Computed values

According to DFT (r2SCAN), the (111) surface of cubic Mo4GaSe8 (F-43m) (top layer Mo, then 3 Se and, on the other side, top layer Ga, then Se) has a surface energy γ̄ (mean of top and bottom surfaces) of 0.67 J/m^2 and an average of the principal surface stresses (mean of both faces, tension positive) of 0.3 N/m. At the DFT (r2SCAN) level, the (110) surface of cubic Pt4LaGe12 (Im-3) (top layer half a plane of Ge, then 2 Ge) shows a surface energy γ̄ (mean of top and bottom surfaces) of 1.09 J/m^2 and an average of the principal surface stresses (mean of both faces, tension positive) of 0.0 N/m. According to DFT (r2SCAN), the (001) surface of triclinic Ge7Si25 (P1) (top layer 4 Si, then 4 Si, 4 Si and Ge2Si2 and, on the other side, top layer Ge3Si, then GeSi3) has a surface energy γ̄ (mean of top and bottom surfaces) of 1.61 J/m^2 and an average of the principal surface stresses (mean of both faces, tension positive) of 0.6 N/m. According to DFT (r2SCAN), the (100) surface of Co20Al3B6 (Fm-3m) (ending in B over 2 Al and, on the other side, ending in 4 Co over 4 Co and Co4AlB4) has a surface energy γ̄ (mean of top and bottom surfaces) of 2.62 J/m^2 and an average of the principal surface stresses (mean of both faces, tension positive) of 0.8 N/m. At the DFT (r2SCAN) level, the (112) surface of tetragonal MnCu3S4 (I-42m) (top layer Cu3Mn, then 4 S and, on the other side, top layer 4 S, then Cu3Mn) shows a surface energy γ̄ (mean of top and bottom surfaces) of 0.53 J/m^2 and an average of the principal surface stresses (mean of both faces, tension positive) of -0.4 N/m. At the DFT (r2SCAN) level, the (100) surface of NbRhIr2 (P4/mmm) (ending in NbIr over RhIr and, on the other side, ending in RhIr over NbIr) shows a surface energy γ̄ (mean of top and bottom surfaces) of 3.20 J/m^2 and an average of the principal surface stresses (mean of both faces, tension positive) of 2.9 N/m. According to DFT (r2SCAN), the (10-11) surface of trigonal Zn2LaBaGe2 (P-3m1) (top layer La, then Zn and, on the other side, top layer Zn, then Ge) has a surface energy γ̄ (mean of top and bottom surfaces) of 0.95 J/m^2 and an average of the principal surface stresses (mean of both faces, tension positive) of 0.5 N/m. At the DFT (r2SCAN) level, the (10-10) surface of hexagonal SnCoTh (P-62m) (top layer Sn, then Co and, on the other side, top layer SnCoTh, then Sn) shows a surface energy γ̄ (mean of top and bottom surfaces) of 1.31 J/m^2 and an average of the principal surface stresses (mean of both faces, tension positive) of 1.3 N/m.